Task: estimate the DFT (r2SCAN) result for osarsite (OsAsS) in P2_1/c.
Answer: mean electron mass 1.30 electron masses

Q: What does DFT (r2SCAN) give for SrCd3O4 in Cmmm?
A: The mean electron mass is 0.19 electron masses.

Q: What does DFT-PBEsol give for LaAu2InO4 in C2/m?
A: The mean electron mass is 0.43 electron masses.

Task: estimate the DFT (r2SCAN) result for TlY(SO4)2 in P-3m1.
Answer: mean electron mass 0.65 electron masses

Task: estimate the TM result for Y3Al2InN6 in C2/m.
Answer: mean electron mass 0.44 electron masses

Task: estimate the MVS result for HgV2O6 in C2/m (remark: doubtful).
Answer: mean electron mass 4.86 electron masses

Task: estimate the MVS result for CsPdBr3 in C2/m (remark: doubtful).
Answer: mean electron mass 3.89 electron masses

Q: What does DFT (r2SCAN) give for IrCuCdH6 in C2?
A: The mean electron mass is 0.57 electron masses.

Task: estimate the HSE06+D3(BJ) result for Pt2Br5ClI2 in Cm.
Answer: mean electron mass 0.40 electron masses

Q: What does r2SCAN+rVV10 give for C4H18CaCl2O8 in C2/c?
A: The mean electron mass is 0.75 electron masses.

Q: What does r2SCAN+U give for Li2CrF6 in P2_1/c?
A: The mean electron mass is 24.00 electron masses.

Task: estimate the DFT (r2SCAN) result for Rb2CmTe3O12 in C2/m.
Answer: mean electron mass 12.00 electron masses

Task: estimate the r2SCAN+U result for Li2FeSiO4 in Pnma.
Answer: mean electron mass 0.67 electron masses

Task: estimate the r2SCAN+rVV10 result for Ca2LaCuSe4 in Cmcm.
Answer: mean electron mass 0.50 electron masses

Q: What does DFT (r2SCAN) give for monoclinic ZnSiO3 pyroxene?
A: The mean electron mass is 0.43 electron masses.

Q: What does DFT (r2SCAN) give for Cs2Ca3F8 in C2/m?
A: The mean electron mass is 0.61 electron masses.

Q: What does r2SCAN+rVV10 give for Rb2US2Br2 in I4/mmm?
A: The mean electron mass is 5.00 electron masses.

Q: What does r2SCAN+rVV10 give for NaAgBrCl in P-6m2?
A: The mean electron mass is 0.31 electron masses.

Q: What does HSE12 give for MgCuP in P4/nmm?
A: The mean electron mass is 0.43 electron masses.

Q: What does HLE17 give for W3MoS4O4 in Pm?
A: The mean electron mass is 0.71 electron masses.

Q: What does r2SCAN+rVV10 give for C24H22CoN8O4S2 in P-1?
A: The mean electron mass is 6.80 electron masses.

Q: What does HSE12s+SOC give for Al5BiAs2Se3 in Pmm2?
A: The mean electron mass is 0.36 electron masses.

Task: estimate the r2SCAN+rVV10 result for C15H10Cl2N2O2 in P-1.
Answer: mean electron mass 4.30 electron masses

Q: What does DFT (r2SCAN) give for Y3ONTe2 in Pnma?
A: The mean electron mass is 0.81 electron masses.